Calculated properties

Task: estimate the r2SCAN, harmonic, at constant volume result for Cd3BeTe4 (P-43m).
Answer: harmonic heat capacity at 298 K by r2SCAN 189.6 J/(mol K)

Q: What does r2SCAN+rVV10, harmonic, at constant volume give for monoclinic Hf₁₀CuGa₂Sb₅ (Cm, #8) (element: Sb)?
A: The harmonic heat capacity at 298 K by r2SCAN is 432 J/(mol K).

Task: estimate the r2SCAN+rVV10, harmonic, at constant volume result for trigonal ScInTe₃ (P3m1, #156).
Answer: harmonic heat capacity at 298 K by r2SCAN 120.5 J/(mol K)

Task: estimate the r2SCAN, harmonic, at constant volume result for orthorhombic La₂NiPt (Amm2, #38).
Answer: harmonic heat capacity at 298 K by r2SCAN 98.4 J/(mol K)